Sr2CuTeO6 [I4/mmm] by HSE06 -> magnetic moment per formula unit 0.00 μB
La2Fe2O5S2 [C2/m] by r2SCAN -> magnetic moment per formula unit 0.00 μB